Within MGGAC, a neutral Zn-site vacancy (V_Zn) (site 4 of 4) in HgZn2Te3 in Pm (24 atoms per supercell) is found to have a computed widest gap near the Fermi level of 1.692 eV and a computed gap between filled and empty levels of 0.000 eV. A Cr-on-Pt substitution (Cr_Pt) in CuPtF6 in P-1 (on 1 of 6 sublattice sites) was studied in SOGGA11-X (remark: doubtful), where its computed widest gap near the Fermi level equals 4.957 eV. Within WC, an As-on-S substitution (As_S) (4-fold site) in YCuS2 in Pnma (on 1 of 16 sublattice sites) (remark: doubtful: the moment doesn't fit the electron count, so bands are partly filled on this k-mesh) is found to have a computed widest gap near the Fermi level of 1.112 eV and a computed gap between filled and empty levels of 0.000 eV. Within HSE06, ordered Mg0.75Zn0.25O in P-43m is found to have a computed widest gap near the Fermi level of 4.452 eV and a computed gap between filled and empty levels of 4.452 eV. Within r2SCANh, a Te-on-I substitution (Te_I) in NbSe2IBr in P-1 (on 1 of 6 sublattice sites) (remark: doubtful) is found to have a computed widest gap near the Fermi level of 0.946 eV. Within HSE06, ordered Cd0.6Hg0.4Te in Cm is found to have a computed widest gap near the Fermi level of 0.814 eV and a computed gap between filled and empty levels of 0.814 eV. As measured, undoped AgGaTe2 (chalcopyrite, I-42d) has a band gap of 1.31 eV (300 K, direct). Within HSE06, Fe substituting for Ag in AgGaTe2 in I-42d (1 in 8) is found to have a computed widest gap near the Fermi level of 0.823 eV, a computed gap between filled and empty levels of 0.823 eV, a net spin moment of the cell of 3 μB and a largest spin moment on one atom of 2.886 μB. A Sb-on-Si substitution (Sb_Si) in stannite Cu2HgSiTe4 in I-42m (on 1 of 5 sublattice sites) was studied in r²SCAN, where its computed widest gap near the Fermi level equals 0.345 eV and its computed gap between filled and empty levels equals 0.000 eV. Experiment gives undoped AgInS2 (chalcopyrite, I-42d) a band gap of 1.87 eV (300 K). Ta substituting for Ag in chalcopyrite AgInS2 in I-42d (1 in 10) was studied in HSE06 (remark: doubtful: the moment doesn't fit the electron count, so bands are partly filled on this k-mesh), where its computed widest gap near the Fermi level equals 1.262 eV, its computed gap between filled and empty levels equals 0.000 eV, its net spin moment of the cell equals 0.501 μB and its largest spin moment on one atom equals 0.593 μB. CuZn2GaTe4 in I-42m was studied in HSE06, where its computed widest gap near the Fermi level equals 1.677 eV and its computed gap between filled and empty levels equals 1.677 eV. Within r2SCAN+D3(BJ), Ag2HgSe2 in C2/m is found to have a computed widest gap near the Fermi level of 0.686 eV and a computed gap between filled and empty levels of 0.686 eV. Within HSE06, a neutral Te-on-Cd antisite defect (Te_Cd) (site 5 of 6) in Cd6HgTe7 in R3m (42 atoms per supercell) is found to have a computed widest gap near the Fermi level of 0.827 eV and a computed gap between filled and empty levels of 0.827 eV. Within HSE06, Se substituting for P (site 1 of 5) in In5AlP5As in Cm (1 in 15) is found to have a computed widest gap near the Fermi level of 1.290 eV and a computed gap between filled and empty levels of 0.000 eV. Measurements on undoped Mg2SiO4 (forsterite, Pnma) find a band gap of 8.7 eV (300 K, normal-incidence specular reflectance). Within HSE06, an Au-on-Si substitution (Au_Si) in Mg2SiO4 (dimagnesium silicate) in Fd-3m (on 1 of 8 sublattice sites) is found to have a computed widest gap near the Fermi level of 3.674 eV, a computed gap between filled and empty levels of 2.284 eV, a net spin moment of the cell of 3 μB and a largest spin moment on one atom of 1.030 μB. An I-on-Se substitution (I_Se) (next to 1 Ba, 3 Sn and 2 Sr) in BaSrSn2Se4 in P2/m (on 1 of 16 sublattice sites) was studied in HSE06, where its computed widest gap near the Fermi level equals 1.415 eV and its computed gap between filled and empty levels equals 0.000 eV. Br substituting for Cl in RbGeF2Cl in P21/m (1 in 6) was studied in HSE06, where its computed widest gap near the Fermi level equals 4.708 eV and its computed gap between filled and empty levels equals 4.708 eV.